Al$_{0.6}$Si$_{0.4}$O$_{0.68}$N$_{0.68}$/4H-SiC / DFT (r2SCAN) (remark: a learned potential made the glass) / insulator density: 2.615 g/cm^3 / gate dielectric optical permittivity ε$_{opt}$: 3.040